First-principles data

formula	space group	case	method	remark	result	measured
IrZn	C2/m, No. 12	-	r²SCAN	-	product of resistivity and electron mean free path along the least favourable axis 29.8 ×10⁻¹⁶ Ω m²	-
Ca2BiPtO6	P21/c, No. 14	-	r²SCAN	-	DOS at the Fermi level 0.075 per eV per atom	-
K4Mg2TiIrO6F6	I4/mmm, No. 139	-	HSE	-	theoretical bandgap 1.85 eV	-
YIrGe2	Immm, No. 71	electron carriers	r2SCAN+SOC	The undoped crystal's own electrons and holes change the coefficient by 10 μV/K or more up to 10²⁰ per cm³ at 300 K, up to 10²¹ at 600 K and up to 10²¹ at 900 K, and the second set's often at heavier doping and lower temperature too. Those values hang on the overlap, and on giving electrons and holes the same relaxation time. HSE06 gives these bands no gap	600 K Seebeck coefficient when doped to 1e+18 carriers per cubic centimeter -10 uV/K; 600 K Seebeck coefficient when doped to 1e+19 carriers per cubic centimeter -10 uV/K; 600 K Seebeck coefficient when doped to 1e+20 carriers per cubic centimeter -9 uV/K; 600 K Seebeck coefficient when doped to 1e+21 carriers per cubic centimeter -8 uV/K	-
AuCrS4	P2/m, No. 10	-	r²SCAN	-	⟨q_Bader⟩(Au) 0.44 e; ⟨q_Bader⟩(Cr) 1.38 e; ⟨q_Bader⟩(S) -0.46 e	-
La4Y3ScTe8	R-3m, No. 166	-	r2SCAN+rVV10	-	average volume per atom 30.8 Å³ per atom	-
perovskite YTiO3	-	-	r²SCAN	-	theoretical bandgap 0.15 eV	band gap = 1.0 eV (orthorhombic perovskite, Mott gap)
Zn0.2Sn0.2O0.6 glass	-	substitutional Ge on the Zn site (GeZn), avg. over sites	HSE	this method missed its lab check; a learned potential made the glass; only 2 of 6 sites gave a value	vertical defect level above Ev, charge state 0 to +1 0.29 eV; vertical charge transition level below the CBM, charge 0 to +1 2.16 eV	-
Hf2Mn3Si	C2/m	-	r²SCAN	-	B0 111 GPa	-
V4W4Mo3	I4/mmm, No. 139	-	r²SCAN	-	spectral width of the indefinite-permittivity range 0.00 eV; interband ε2 averaged over 800–2500 nm 41	-
PbCdSSe	P3m1, No. 156	-	GGA-PBEsol	-	elastic stiffness coefficient c13 36.52 GPa; elastic stiffness coefficient c33 75.04 GPa; elastic stiffness coefficient c44 14.17 GPa; polycrystalline Poisson's ratio ν (Hill average) 0.350; polycrystalline longitudinal elastic wave velocity vl 3.299 km/s; transverse acoustic velocity vT in polycrystalline form 1.584 km/s	-
C20H34N2NiO4P2S4	P-1, No. 2	-	r2SCAN+rVV10	-	Vzz at the N nucleus -6.23 ×10²¹ V/m²; EFG asymmetry parameter η at the N site 0.12; magnitude of the N quadrupole coupling constant 3.08 MHz; highest nuclear quadrupole resonance frequency of nitrogen 2.40 MHz; Vzz at the Ni nucleus -3.56 ×10²¹ V/m²; EFG asymmetry parameter η at the Ni site 0.38	-
MoCu4	I4/mmm, No. 139	-	r²SCAN	-	wavelength at the reflectance minimum 480 nm; reflectance at the dip 55 %	-
Ca16La7BeSb8O48	P1, No. 1	-	r2SCANh	the magnetic order is undecided	largest atomic magnetic moment 0.62 Bohr magnetons	-
sinoite (Si2ON2)	-	substitutional Sb on the Si site (SbSi)	r2SCAN, against HSE06's band edges	-	acceptor level above the VBM 3.57 eV; energy separation between the deepest defect level and the nearest band edge 3.04 eV	-
Cs3Sc2NpSe6	C2/m, No. 12	-	r2SCAN+rVV10 shifted to the HSE06 gap	-	theoretical excess of the optical onset over the energy gap 0.14 eV; direct absorption onset at α = 10 μm⁻¹ 2.48 eV; coefficient of direct absorption for 589 nm light 5.3 per μm; ideal solar conversion efficiency of a 0.5 micron thick PV cell without phonon-assisted absorption 23.8 %	-
AgIrCl6	C2	-	r2SCAN+rVV10	-	m*_DOS,h 6.9 m_e; effective DOS Nv (T = 300 K) 4.6e+20 per cm³; energy separation to the next valence band of the same spin 0.02 eV	-
fluorite-type SrCl2	Fm-3m, No. 225	-1.5% isotropic strain within the (001) plane	GGA-PBEsol	without LO-TO splitting	highest-frequency Γ mode without LO–TO splitting 192 cm-1	-
Pt7In3	C2/m, No. 12	-0.8% [010] uniaxial strain	SevenNet-0 (machine-learned potential)	-	energy relative to the unstrained structure 0.193 meV atom⁻¹; uniaxial tensile stress (negative in compression) -0.469 GPa	-
wurtzite ZnS	P63mc, No. 186	-	r²SCAN	-	average energy of the polar longitudinal-optic modes 42 meV	-
Sr3CuAu	C2/m, No. 12	-	r²SCAN	-	spectral width of the indefinite-permittivity range 0.00 eV; interband ε2 averaged over 800–2500 nm 32	-
B1 SrTe	-	substitutional Sb on the Te site (SbTe)	r2SCAN+rVV10 with HSE06 band edges	-	zero-phonon line (ZPL) for electron capture at q = 0 1.53 eV; Franck-Condon shift dFC for capture of an electron by a center of charge 0 0.35 eV; mean phonon energy ħω for electron capture at q = 0 16 meV; lower bound on the Huang–Rhys factor S for electron capture in charge state 0 21.7; classical energy barrier to non-radiative electron capture by the defect in charge state 0 0.98 eV; emission maximum assuming radiative electron capture by a center of charge 0 1.18 eV	-
U4C2N	R-3m	-	r²SCAN	-	magnetic moment 0.00 μB per atom	-
Mg2CdSeS2	Cmc21, No. 36	Se monovacancy (VSe)	r2SCAN+rVV10 with HSE06 band edges	-	(+2/0) level relative to the valence band maximum 1.63 eV; (+2/0) level's depth below the conduction band minimum 1.81 eV	-